First-principles data

formula	functional	equilibrium crystal shape (ECS) elongation	flatness of the minimum-surface-energy crystal shape	fractional area of the dominant set of symmetry-equivalent faces on the Wulff polyhedron [%]	area-averaged γ of the equilibrium crystal shape (ECS) [J/m2]	E_f of a 5 nm nanoparticle [eV/atom]	Wulff crystal sphericity
α-GaF₃	r2SCAN+U	1.05	1	28	0.88	-2.840	0.96